First-principles data

Q: What does DFT-r2SCAN give for AlSb₂O₆ [P321, #150]?
A: The unit cell volume is 299.7 Å³ and the number of formula units Z is 3.

Q: What does r2SCAN+rVV10 give for AgCdAlTe₃ [Cm, #8]?
A: The unit cell volume is 380.5 Å³ and the number of atoms in the cell is 12.

Task: estimate the r2SCAN+rVV10 result for Ag₂CuAlTe₄ [I-4, #82].
Answer: volume of the unit cell 460.2 Å³ and number of formula units Z 2

Task: estimate the SevenNet-0 (machine-learned potential) result for Ba₄As₂HBr [R-3m, #166] (remark: doubtful: it relaxed to a cell whose proportions differ from the given one's by over 8%).
Answer: unit cell volume (hexagonal axes, 24 atoms) 844.8 Å³

Q: What does DFT-PBEsol give for SrVNO₂ [Ima2, #46]?
A: The volume of the conventional unit cell is 234.6 Å³ and the number of atoms in the cell is 20.

Task: estimate the DFT-r2SCAN result for KZnScTe₃ [Cmcm, #63].
Answer: conventional cell volume (24 atoms) 754.1 Å³

Task: estimate the TPSS result for TiNbV₂N₄ [P3m1, #156].
Answer: cell volume 89.60 Å³, number of atoms in the cell 8 and volume per atom 11.20 Å³

Q: What does DFT-r2SCAN give for orthorhombic CaNbO₃?
A: The cell volume is 244.6 Å³ and the number of formula units Z is 4.

Q: What does DFT-r2SCAN give for V₂Rh₂GaAl [P-6m2, #187]?
A: The unit cell volume is 81.64 Å³, the number of formula units Z is 1 and the volume per atom is 13.61 Å³.

Task: estimate the r2SCAN+D4 result for C₄H₆O₂Te₂ [P-1, #2].
Answer: conventional cell volume (28 atoms) 371.7 Å³

Task: estimate the DFT-r2SCAN result for Ba₂MgIn₇ [P-4m2, #115].
Answer: volume of the unit cell 297.8 Å³ and number of atoms in the cell 10

Task: estimate the PET-MAD-S 1.6 (machine-learned potential) result for Pt₃Ag₅ [R-3m, #166].
Answer: conventional cell volume (hexagonal axes, Z = 3) 392.8 Å³ and volume per atom 16.37 Å³

Q: What does MACE-MPA-0+D3(BJ) (machine-learned potential) give for Al₃B₅N₈ [Amm2, #38]?
A: The volume of the unit cell (32 atoms) is 331.3 Å³.

Task: estimate the DFT-r2SCAN result for Pr3Ni4Si4 [Immm].
Answer: volume of the unit cell 395.1 Å³, number of atoms in the cell 22 and volume per atom 17.96 Å³

Task: estimate the DFT-HSE06 result for BeCdSiO₄ [I-4, #82].
Answer: volume of the conventional unit cell (14 atoms) 159.3 Å³

Q: What does r2SCAN+rVV10 give for NaLi₃TiO₄ [I4/m, #87]?
A: The volume of the unit cell is 778.3 Å³, the number of atoms in the cell is 72 and the volume per atom is 10.81 Å³.